Calculated properties

r2SCAN gives AgInMg (P-6m2) an absorptive part of the interband relative permittivity at 3 eV of 7.6 and an absorptive part of the interband relative permittivity at 5 eV of 1.6.